isotropic Eliashberg theory in r2SCAN run on orthorhombic LaB (lanthanum boride) [Cmcm, No. 63], spin-orbit: if heavy finished: superconducting temperature by isotropic Eliashberg theory = 1.8 K